First-principles data

## Mg5Ni3 [C2/c, monoclinic]
r²SCAN results
R(450 nm): 65 %
R(550 nm): 54 %
R(633 nm): 61 %
R(650 nm): 62 %

## BaGa2Mg9 [I4_1/amd, tetragonal]
r²SCAN results
R(450 nm): 77 %
R(550 nm): 74 %
R(633 nm): 74 %
R(650 nm): 74 %

## In2Mg5Rh [I4/mmm, tetragonal]
r²SCAN results
R(450 nm): 68 %
R(550 nm): 69 %
R(633 nm): 75 %
R(650 nm): 76 %

## Ag4La2Zn3 [Fmmm, orthorhombic]
r²SCAN results
R(450 nm): 57 %
R(550 nm): 62 %
R(633 nm): 63 %
R(650 nm): 62 %

## CuSiZr [I4/mmm, tetragonal]
r²SCAN results
R(450 nm): 48 %
R(550 nm): 49 %
R(633 nm): 47 %
R(650 nm): 47 %

## Ga4La2PdRh3 [P-4m2, tetragonal]
r²SCAN results
R(450 nm): 54 %
R(550 nm): 56 %
R(633 nm): 50 %
R(650 nm): 51 %

## Ba2Cu2Ga [R-3m, rhombohedral]
r2SCAN+rVV10 results
R(450 nm): 45 %
R(550 nm): 47 %
R(633 nm): 52 %
R(650 nm): 53 %

## Mn4Ti5V [P4/mmm, tetragonal]
r²SCAN results
R(450 nm): 44 %
R(550 nm): 45 %
R(633 nm): 47 %
R(650 nm): 47 %

## BiIrMg3 [Pmma, orthorhombic]
r²SCAN results
R(450 nm): 47 %
R(550 nm): 50 %
R(633 nm): 49 %
R(650 nm): 49 %

## Ge2NdRh [Cmcm, orthorhombic]
r²SCAN results
R(450 nm): 38 %
R(550 nm): 46 %
R(633 nm): 52 %
R(650 nm): 52 %

## Ga5La2Pt4 [Fmmm, orthorhombic]
r²SCAN results
R(450 nm): 44 %
R(550 nm): 51 %
R(633 nm): 49 %
R(650 nm): 48 %

## SrZnGe [P63/mmc]
r²SCAN results
R(450 nm): 42 %
R(550 nm): 54 %
R(633 nm): 54 %
R(650 nm): 53 %

## Au2GaNa6 [R-3m, rhombohedral]
r²SCAN results
R(450 nm): 54 %
R(550 nm): 36 %
R(633 nm): 53 %
R(650 nm): 57 %

## Ag5Au6Ga [Immm, orthorhombic]
r²SCAN results
R(450 nm): 52 %
R(550 nm): 78 %
R(633 nm): 86 %
R(650 nm): 87 %

## CuHfSn [P6_3mc, hexagonal]
r²SCAN results
R(450 nm): 48 %
R(550 nm): 45 %
R(633 nm): 50 %
R(650 nm): 51 %

## CaGa4LaNi2 [Amm2, orthorhombic]
r²SCAN results
R(450 nm): 50 %
R(550 nm): 48 %
R(633 nm): 51 %
R(650 nm): 53 %

## As4La3Ni2Rh2 [P-3m1, trigonal]
r²SCAN results
R(450 nm): 40 %
R(550 nm): 43 %
R(633 nm): 45 %
R(650 nm): 45 %

## AlMg14Si [P-6m2, hexagonal]
r²SCAN results
R(450 nm): 87 %
R(550 nm): 87 %
R(633 nm): 86 %
R(650 nm): 86 %

## Mg8Pd2Bi [C2/m]
r²SCAN results
R(450 nm): 68 %
R(550 nm): 71 %
R(633 nm): 71 %
R(650 nm): 71 %

## Hf3In [Pm-3m, cubic]
r²SCAN results
R(450 nm): 53 %
R(550 nm): 57 %
R(633 nm): 66 %
R(650 nm): 67 %

## Mg4Pt15Sn [P4/mmm, tetragonal]
r²SCAN results
R(450 nm): 65 %
R(550 nm): 64 %
R(633 nm): 64 %
R(650 nm): 64 %

## IrMg2Pt [Fm-3m, cubic]
r²SCAN results
R(450 nm): 61 %
R(550 nm): 68 %
R(633 nm): 69 %
R(650 nm): 70 %

## Ni6PtSb [Fm-3m, cubic]
r²SCAN results
R(450 nm): 57 %
R(550 nm): 65 %
R(633 nm): 68 %
R(650 nm): 69 %

## AuNSc3 [Imma, orthorhombic]
r²SCAN results
R(450 nm): 37 %
R(550 nm): 40 %
R(633 nm): 38 %
R(650 nm): 38 %

## BSi3Zr5 [P6_3/mcm, hexagonal]
r²SCAN results
R(450 nm): 49 %
R(550 nm): 50 %
R(633 nm): 48 %
R(650 nm): 47 %

## Ba2GaIrN [P4/mmm, tetragonal]
r2SCAN+rVV10 results
R(450 nm): 43 %
R(550 nm): 44 %
R(633 nm): 56 %
R(650 nm): 60 %

## AuCdEu [Pnma, orthorhombic]
r²SCAN results
R(450 nm): 53 %
R(550 nm): 57 %
R(633 nm): 60 %
R(650 nm): 62 %

## ordered Hf0.5Zr0.5TaSn [I4mm, tetragonal]
r²SCAN results
R(450 nm): 48 %
R(550 nm): 49 %
R(633 nm): 54 %
R(650 nm): 54 %

## Al3CuMg2 [P6_3/mmc, hexagonal]
r²SCAN results
R(450 nm): 78 %
R(550 nm): 77 %
R(633 nm): 76 %
R(650 nm): 75 %

## Ca2GaSn2 [P4/mbm, tetragonal]
r²SCAN results
R(450 nm): 51 %
R(550 nm): 54 %
R(633 nm): 54 %
R(650 nm): 53 %

## Au8In3Ge2 [C2/m]
r²SCAN results
R(450 nm): 70 %
R(550 nm): 72 %
R(633 nm): 74 %
R(650 nm): 74 %

## ordered LaAu2Sn1.5Ge0.5 [P-4m2, tetragonal]
r²SCAN results
R(450 nm): 56 %
R(550 nm): 56 %
R(633 nm): 56 %
R(650 nm): 56 %